First-principles data

- MoAl2 [#71]: r2SCAN magnetic moment 0.00 μB per formula unit
- SiC [#61]: PBE magnetic moment 0.00 μB per formula unit
- In7Ga6SbP14 [#146]: r2SCANh magnetic moment 0.00 μB per formula unit
- Sr2MnGaTe5 [Cmc21]: r2SCAN+rVV10 magnetic moment 4.01 μB per formula unit
- Cr2Te [Cmcm]: r2SCAN (remark: doubtful) magnetic moment 0.18 μB per formula unit
- Y2MnNi3Ge4 [#115]: r2SCAN magnetic moment 0.00 μB per formula unit
- Mo2B3 [#194]: r2SCAN magnetic moment 0.00 μB per formula unit
- Fe3Cu [#63]: r2SCAN+rVV10 (remark: another spin order may be lower) magnetic moment 8.23 μB per formula unit
- Ga2UBr6 [P21/c]: r2SCAN+U magnetic moment 2.00 μB per formula unit
- MgGeTeO6 [P312]: r2SCAN magnetic moment 0.00 μB per formula unit
- TaVC2 [#166]: r2SCAN magnetic moment 0.00 μB per formula unit
- LiAlW2O8 [#8]: r2SCAN+U magnetic moment 0.00 μB per formula unit
- Co21Ge2C6 [#225]: PBEsol magnetic moment 16.16 μB per formula unit
- BaHfAs2O6 [#164]: PBEsol magnetic moment 0.00 μB per formula unit
- MnTiCl4 [Imma]: r2SCAN+U magnetic moment 3.0 μB per formula unit
- La2RhSi3 [#191]: r2SCAN magnetic moment 0.00 μB per formula unit
- B27 FeB: PBE magnetic moment 1.17 μB per formula unit
- VW3Se6Te2 [#187]: LDA (remark: another spin order may be lower) magnetic moment 0.84 μB per formula unit
- CuMn3Se4 [#160]: r2SCAN magnetic moment 4.02 μB per formula unit
- AgCr2BiBr8 [I422]: LDA (remark: not the ground state) magnetic moment 8.00 μB per formula unit
- TiV3C [#62]: r2SCAN magnetic moment 0.00 μB per formula unit
- Ca2Pd3Al [#166]: r2SCAN magnetic moment 0.00 μB per formula unit
- Sc3Hf5Sb4 [#38]: r2SCAN+rVV10 magnetic moment 0.00 μB per formula unit
- NbCoNiSi2 [#119]: LDA magnetic moment 0.00 μB per formula unit